Task: estimate the DFT-r2SCAN result for the Mössbauer signal from 189Os nuclei in C14 TmOs2.
Answer: average Mössbauer isomer shift with respect to the iridium-189 source -1.40 mm/s